DFT results

Compound  Symmetry  Case  Functional  Remark  Result
Gd₆TcO₁₂ (gadolinium technetium oxide)  R-3  -  r²SCAN  -  CBM effective mass 6.10 m0
ordered Ga₀.₂Al₀.₈As  R3m  -  r²SCAN  doubtful  CBM effective mass 0.33 m0
ordered CuIn₀.₅Ga₀.₅Te₂  I-42m  -  WC  -  ΔHf -0.21 eV/atom
V₂O₅ (vanadium oxide)  C2/m  O monovacancy, Wyckoff site 4i, x = 0.15, y = 0, z = 0.48  r2SCAN+rVV10 with HSE06 band edges  further charges may be stable  zero-phonon line for hole capture in charge state +1 2.52 eV; E_rel (h⁺ capture at q = +1) 0.64 eV; mean phonon energy of the q → q + 1 hole-capture transition with q = +1 94 meV; lower bound on the electron–phonon coupling strength (Huang–Rhys S) for hole capture at defect charge +1 6.8; classical NMP hole-capture barrier (initial charge state +1) 1.39 eV; emission peak energy for radiative hole capture in charge state +1 1.88 eV